Calculated properties

DFT-r2SCAN predicts that BaZn3Al2 intermetallic (#63) has a mean Bader basin volume (Ba) of 27.2 Å³, a mean Bader basin volume (Zn) of 22.0 Å³ and a mean Bader basin volume (Al) of 14.9 Å³.